Calculated properties

r2SCAN+U predicts that Ba10PtV6O24 (P-3, #147) has a volume of the conventional unit cell of 748.7 Å³ and a number of formula units Z of 1.
DFT (r2SCAN) gives NiAu2Si (I-4m2) a volume of the conventional unit cell of 117.1 Å³ and a number of atoms in the cell of 8.
DFT (r2SCAN) predicts that Pd3PtAu12 (P4/mmm) has a volume of the conventional unit cell of 269.4 Å³ and a number of formula units Z of 1.
PET-MAD-S 1.6 (machine-learned potential) gives Tl3AsSeS2 (Cm, #8) a volume of the conventional unit cell (14 atoms) of 401.0 Å³.
DFT-PBEsol predicts that scheelite-type KTcO4 has a volume of the conventional unit cell of 402.6 Å³ and a number of formula units Z of 4.
DFT-PBEsol gives ordered Zr0.4Ti0.6N (C2/m, #12) a volume of the conventional unit cell (20 atoms) of 207.3 Å³.
DFT (r2SCAN) gives Lu5Te7 (C2/m) a volume of the conventional unit cell of 732.0 Å³ and a number of atoms in the cell of 24.
DFT (r2SCAN) gives Ag2BiSbO6 (R3, #146) a volume of the conventional unit cell (hexagonal axes) of 429.3 Å³ and a number of atoms in the cell of 30.
SevenNet-0 (machine-learned potential) gives MnCu4Al5 (P4/mmm, #123) a volume of the conventional unit cell (10 atoms) of 133.3 Å³.
DFT-PBEsol gives HfSiO4 (I41md) a volume of the conventional unit cell of 243.0 Å³ and a number of atoms in the cell of 24.
hybrid DFT (HSE06) gives LiCu2Si (Fm-3m, #225) a volume of the conventional unit cell of 190.8 Å³ and a number of atoms in the cell of 16.
revPBE predicts that W3Ni (Pm-3m, #221) has a volume of the conventional unit cell (4 atoms) of 60.48 Å³.
DFT-PBE gives SnSi5 (P3m1) a volume of the conventional unit cell of 136.4 Å³ and a number of atoms in the cell of 6.
MS0 predicts that Hf3Zr3PtSb2 (P-62m) has a volume of the conventional unit cell (Z = 1) of 190.9 Å³ and a volume per atom of 21.21 Å³.
DFT-PBE gives Al3GaAs4 (P-43m) a volume of the conventional unit cell of 188.4 Å³, a number of atoms in the cell of 8 and a volume per atom of 23.55 Å³.
PET-OMat-S (machine-learned potential) gives Al4TiC4 (P-3m1, #164) a volume of the conventional unit cell (Z = 2) of 203.0 Å³.
DFT (LDA) gives MgCd2S2Te (Imm2) a volume of the conventional unit cell of 316.4 Å³, a number of atoms in the cell of 12 and a volume per atom of 26.36 Å³.
r2SCAN+U gives CsMnI3 (P6_3/mmc, #194) a volume of the conventional unit cell of 417.0 Å³ and a number of atoms in the cell of 10.
DFT-PBEsol predicts that ZnS (P3m1, #156) has a volume of the conventional unit cell of 922.3 Å³ and a number of formula units Z of 24.
rev-vdW-DF2 predicts that B2NAs (P-6m2, #187) has a volume of the conventional unit cell of 53.56 Å³ and a number of atoms in the cell of 4.
PET-MAD-S 1.6 (machine-learned potential) predicts that CsKH2Cl4 (I422, #97) has a volume of the conventional unit cell of 436.7 Å³ and a number of formula units Z of 2.
r2SCAN+rVV10 predicts that Sc2InCl5F2 (C2/m, #12) has a volume of the conventional unit cell of 904.8 Å³ and a number of formula units Z of 4.
PET-MAD-S 1.6+D3(BJ) (machine-learned potential) predicts that Sr2MgSb2 (Cmc21) has a volume of the conventional unit cell of 665.1 Å³ and a number of atoms in the cell of 20.
PET-OMat-S+D3(BJ) (machine-learned potential) gives In2GaBP4 (Amm2, #38) a volume of the conventional unit cell (32 atoms) of 641.3 Å³.